Simulation summary

Al5 Co1 Fe4 in P4/mmm; DFT-r2SCAN; ΔH$_f$ -0.3 eV atom⁻¹
CaInI4 in C2/m; r2SCAN+rVV10; ΔH$_f$ -1.2 eV atom⁻¹
CoVSe3 in P21/m; LAK (remark: doubtful: it includes the strain energy of another functional's geometry); ΔH$_f$ -0.4 eV atom⁻¹
Al2 B1 Ga1 P4 in R3m; DFT-r2SCAN; ΔH$_f$ -0.4 eV atom⁻¹
Hg1 Nd1 Ru1 Si1 in P4/nmm; DFT-r2SCAN; ΔH$_f$ -0.7 eV atom⁻¹
As1 Ca2 Cu2 P1 in P$\bar{6}$m2; DFT-PBEsol; ΔH$_f$ -0.9 eV atom⁻¹
Cl6 Pu1 Rb1 in P$\bar{3}$1c; r2SCAN+rVV10; ΔH$_f$ -1.9 eV atom⁻¹
Ag1 Au1 Ba6 Pt1 in P$\bar{3}$1c; DFT-r2SCAN; ΔH$_f$ -0.5 eV atom⁻¹
BaAg2InSn in Imm2; DFT-r2SCAN; ΔH$_f$ -0.4 eV atom⁻¹
Au3 Fe1 in I4/mmm; OFR2 (remark: doubtful: it includes the strain energy of another functional's geometry); ΔH$_f$ 0.1 eV atom⁻¹
MgV6O14(OH)2·2H2O in P1; r2SCAN+U; ΔH$_f$ -2.0 eV atom⁻¹
Mn2 Pt9 W1 in P4/mmm; DFT-r2SCAN; ΔH$_f$ -0.4 eV atom⁻¹
Co4Ga3Ge in P4/mmm; PET-OMat-S (machine-learned potential); ΔH$_f$ -0.2 eV atom⁻¹
K2Mn(PO4)2 in P-3; r2SCAN+U; ΔH$_f$ -2.4 eV atom⁻¹
Ba3ThSe7 in Imm2; DFT (LDA); ΔH$_f$ -1.7 eV atom⁻¹
Rh2 Sn4 Zn1 in R$\bar{3}$m; DFT-r2SCAN; ΔH$_f$ -0.3 eV atom⁻¹
Bi1 Ca1 O3 in R3; N12; ΔH$_f$ -1.9 eV atom⁻¹
Co1 Mn1 Ni1 Sb1 in F$\bar{4}$3m; DFT-r2SCAN; ΔH$_f$ -0.1 eV atom⁻¹
Cd1 Ga2 P4 Si1 in I$\bar{4}$2m; DFT-r2SCAN; ΔH$_f$ -0.4 eV atom⁻¹
Ba2RuBiO6 in Fm-3m; DFT-PBEsol (remark: not the ground state); ΔH$_f$ -1.9 eV atom⁻¹
In3 Pt1 Sc8 in P6$_3$mc; DFT-r2SCAN; ΔH$_f$ -0.6 eV atom⁻¹
Ag1 In1 Mn2 Te4 in I$\bar{4}$2m; MS0; ΔH$_f$ -0.4 eV atom⁻¹
K2Mn(SO4)2·2H2O in P-1; RPBE (remark: it relaxed far from the starting structure); ΔH$_f$ -1.4 eV atom⁻¹; vs measured: K2Mn(SO4)2(H2O)2 (phase not stated): formation enthalpy -743.7 kcal/mol, or -1.697 eV/atom (298 K)
ZnMn4S8 in R-3m; DFT-r2SCAN; ΔH$_f$ -0.8 eV atom⁻¹